Calculations on inverse spinel magnesium gallate (Imma) with r²SCAN+U yield a formation energy of -2.5 eV per atom.
With r2SCAN, we obtain for InGaAlSb3 (Imm2) a formation energy of -0.2 eV per atom.
With r²SCAN+rVV10, we obtain for tetragonal rubidium hexabromostannate (I4/m) a formation energy of -1.4 eV per atom.
With LDA, we obtain for tetragonal Ta4Ti4Se3S (I4mm) (remark: doubtful: it includes the strain energy of another functional's geometry) a formation energy of -0.8 eV per atom.
With r²SCAN+rVV10, we obtain for tetragonal BaMgTe2 (barium magnesium telluride) (I4/mcm) a formation energy of -1.5 eV per atom.
With r2SCAN, we obtain for tetragonal Ba2Ru2ZnSb4 (barium ruthenium zinc antimonide) (P-4m2) a formation energy of -0.6 eV per atom.
Calculations on CaLaNi2As2 (P-3m1) with SevenNet-0 (machine-learned potential) yield a formation energy of -1.0 eV per atom.
Calculations on hexagonal Ca-Pt-Ga compound CaPtGa (P-62m) with r2SCAN yield a formation energy of -0.9 eV per atom.
Calculations on tetragonal Ni-Ir-Ga compound NiIr3Ga4 (I4/mmm) with r2SCAN yield a formation energy of -0.4 eV per atom.
With PBE+U, we obtain for iron(II) aluminate spinel a formation energy of -2.8 eV per atom. Measurements on it find a formation enthalpy of -472.18 kcal/mol (298 K).
Calculations on NbIrSi (Pnma) with r2SCAN yield a formation energy of -0.9 eV per atom.
Calculations on monoclinic CsNpS2O8 (P21/c) with r²SCAN+U yield a formation energy of -2.3 eV per atom.
Calculations on LiInW2O8 (C2/c) with r2SCAN yield a formation energy of -2.3 eV per atom.
Calculations on ThTl4Po4 (C2/m) with r²SCAN+rVV10 yield a formation energy of -0.5 eV per atom.
With r2SCAN, we obtain for tetragonal Mn-Au-Al compound MnAu14Al (P4/mmm) a formation energy of -0.1 eV per atom.
Calculations on tetragonal Ag-In compound AgIn4 (I41/a) with PBEsol yield a formation energy of 0.0 eV per atom.